DFT (r2SCAN) predicts that the Ca-Mg-Ag compound Ca2Mg5Ag4 [Fmmm] has an unscreened intraband plasma energy of 5.02 eV, a lowest unscreened intraband plasma energy over electric-field directions of 4.56 eV, a lowest bulk plasmon energy of 9.00 eV, a Q_LSP (−ε′/ε″) at 633 nm of 1.6, a total solar absorptance of an opaque surface of 23 % and a T_lum (film thickness 10 nm) of 39 %. DFT (r2SCAN) predicts that the V-Mn-Fe compound V4Mn3Fe [Pmmm] has an unscreened intraband plasma energy of 4.59 eV, a lowest unscreened intraband plasma energy over electric-field directions of 4.51 eV, a lowest bulk plasmon energy of 15.62 eV, a total solar absorptance of an opaque surface of 45 %, a T_lum (film thickness 10 nm) of 23 % and a hyperbolic bandwidth of 0.00 eV. DFT (r2SCAN) predicts that the Hf-Co-Pd compound HfCo2Pd [P4/mmm] has an unscreened intraband plasma energy of 3.89 eV, a lowest bulk plasmon energy of 15.14 eV, a total solar absorptance of an opaque surface of 46 %, a T_lum (film thickness 10 nm) of 12 %, a hyperbolic bandwidth of 0.00 eV and an absorptive part ε_2 of the interband dielectric function averaged from 800 to 2500 nm of 18. DFT (r2SCAN) gives Heusler ScCu2In [Fm-3m] an unscreened intraband plasma energy of 4.95 eV, a lowest bulk plasmon energy of 13.25 eV, a Q_LSP (−ε′/ε″) at 633 nm of 0.24, a total solar absorptance of an opaque surface of 47 %, a T_lum (film thickness 10 nm) of 37 % and an absorptive part ε_2 of the interband dielectric function averaged from 800 to 2500 nm of 18.